{"formula": "GaAlN2", "sg": "R-3m", "xc": "PET-OMat-S (machine-learned potential)", "cell volume V (hexagonal axes) [Å³]": 108.9, "number of atoms in the cell": 12}
{"formula": "Ni₃V₅Hf₂", "sg": "Pmma, #51", "xc": "DFT (r2SCAN)", "cell volume V (Z = 2) [Å³]": 282.4}
{"formula": "Sn₃Rb₂O₇", "sg": "Pnma, #62", "xc": "DFT (r2SCAN)", "cell volume V (48 atoms) [Å³]": 710.9, "volume per atom [Å³]": 14.81}
{"formula": "CuAlO2", "sg": "P3m1", "xc": "DFT-PBE", "cell volume V (4 atoms) [Å³]": 45.81}
{"formula": "arsenopyrite-type FeAsSe", "xc": "DFT-PBEsol", "cell volume V [Å³]": 183.1, "number of formula units Z": 4}
{"formula": "Ag4Cl2IBr", "sg": "Fmm2", "xc": "GFN1-xTB (tight binding)", "cell volume V [Å³]": 982.8, "number of formula units Z": 4, "volume per atom [Å³]": 30.71}
{"formula": "Zn₃Cd₄Te₇", "sg": "Imm2, #44", "xc": "DFT-PBE", "cell volume V [Å³]": 930.7, "number of formula units Z": 2}
{"formula": "SrCuMnAs2", "sg": "I-4m2", "xc": "DFT (r2SCAN)", "cell volume V [Å³]": 206.3, "number of formula units Z": 2}
{"formula": "Tb₂SmNa₃S₆", "sg": "C2/m, #12", "xc": "DFT (r2SCAN)", "cell volume V (24 atoms) [Å³]": 555.1}
{"formula": "TiCuZnAl", "sg": "F-43m", "xc": "r2SCAN+SOC", "cell volume V [Å³]": 224.6, "number of atoms in the cell": 16}
{"formula": "Sn₂Sb₂O₄ICl", "sg": "Amm2, #38", "xc": "DFT-PBEsol", "remark": "doubtful: it relaxed to a cell whose proportions differ from the given one's by over 8%", "cell volume V [Å³]": 383.1, "number of formula units Z": 2}
{"formula": "BiTiCa₂O₆", "sg": "Fm3̄m, #225", "xc": "DFT (LDA)", "cell volume V [Å³]": 528.9, "number of formula units Z": 4, "volume per atom [Å³]": 13.22}
{"formula": "Cu₂YLaSe₄", "sg": "P3̄m1, #164", "xc": "DFT (LDA)", "cell volume V (8 atoms) [Å³]": 235.6}
{"formula": "ZrMg₂O₄", "sg": "Pbam, #55", "xc": "DFT-PBEsol", "cell volume V (14 atoms) [Å³]": 159.8}
{"formula": "AlGa₇P₃As₅", "sg": "Pm, #6", "xc": "DFT-PBEsol", "cell volume V [Å³]": 347.2, "number of formula units Z": 1, "volume per atom [Å³]": 21.70}
{"formula": "SnBaP", "sg": "P4/nmm, #129", "xc": "r2SCAN+rVV10", "cell volume V (Z = 2) [Å³]": 192.8, "volume per atom [Å³]": 32.13}
{"formula": "InSn3", "sg": "P21/m", "xc": "DFT (r2SCAN)", "cell volume V (8 atoms) [Å³]": 228.0}
{"formula": "Cd₄TeSe₃", "sg": "P4̄m2, #115", "xc": "r2SCAN+rVV10", "cell volume V (8 atoms) [Å³]": 238.9}
{"formula": "Ruddlesden-Popper Ba2ZrO4", "sg": "I4/mmm", "xc": "hybrid DFT (HSE06)", "cell volume V [Å³]": 235.3, "number of atoms in the cell": 14, "volume per atom [Å³]": 16.81}
{"formula": "Al₈Ag₈CaSr₃", "sg": "I4mm, #107", "xc": "hybrid DFT (HSE06)", "cell volume V (40 atoms) [Å³]": 879.5}
{"formula": "BiMg₂AsO₆", "sg": "Cmcm, #63", "xc": "MACE-MPA-0 (machine-learned potential)", "cell volume V (40 atoms) [Å³]": 547.6, "volume per atom [Å³]": 13.69}
{"formula": "Rb₆OTe₂", "sg": "P3̄m1, #164", "xc": "DFT (r2SCAN)", "cell volume V [Å³]": 336.2, "number of atoms in the cell": 9}
{"formula": "WCrCl₄F₂", "sg": "P4/m, #83", "xc": "r2SCAN+U", "cell volume V [Å³]": 171.0, "number of formula units Z": 1}
{"formula": "InAg₂Sb", "sg": "Pmma, #51", "xc": "DFT-PBE", "cell volume V [Å³]": 192.1, "number of formula units Z": 2}
{"formula": "NbHfCN", "sg": "I4₁md, #109", "xc": "HISS", "cell volume V (16 atoms) [Å³]": 181.1, "volume per atom [Å³]": 11.32}
{"formula": "NdMnAsO", "sg": "P4/nmm", "xc": "DFT (r2SCAN)", "cell volume V (8 atoms) [Å³]": 148.0, "volume per atom [Å³]": 18.50}
{"formula": "Al₅Ni₂Zr", "sg": "I4/mmm, #139", "xc": "DFT (r2SCAN)", "cell volume V [Å³]": 231.4, "number of formula units Z": 2}
{"formula": "PbCa₂O₄", "sg": "Pbam, #55", "xc": "DFT-PBEsol", "cell volume V (14 atoms) [Å³]": 192.0}
{"formula": "Hf₂SrPbO₆", "sg": "Fm3̄m, #225", "xc": "DFT (LDA)", "cell volume V (40 atoms) [Å³]": 539.9}
{"formula": "HfTiZr6Pd4", "sg": "I4mm", "xc": "hybrid DFT (HSE06)", "cell volume V [Å³]": 466.1, "number of formula units Z": 2}
{"formula": "ZrHf₂CN₂", "sg": "P3̄m1, #164", "xc": "DFT-PBEsol", "cell volume V (6 atoms) [Å³]": 70.77, "volume per atom [Å³]": 11.80}
{"formula": "W₄Ta₈AsS₂₃", "sg": "Cm, #8", "xc": "DFT (r2SCAN)", "cell volume V (72 atoms) [Å³]": 1434}